First-principles data

At the r²SCAN level, Ba3P2Te6 in R-3c shows a volume of the conventional unit cell (hexagonal axes, 66 atoms) of 2613 Å³.

At the PET-OMat-S (machine-learned potential) level, Au2AgSn in P-6m2, No. 187 shows a conventional cell volume of 89.89 Å³ and a number of atoms in the cell of 4.

At the GGA-PBE level, LiHfIrSn in F-43m, No. 216 shows a conventional cell volume of 270.1 Å³ and a number of atoms in the cell of 16.

At the GGA-PBEsol level, Al5AsSb4 in R3m, No. 160 shows a volume of the unit cell (hexagonal axes) of 840.6 Å³ and a number of formula units Z of 3.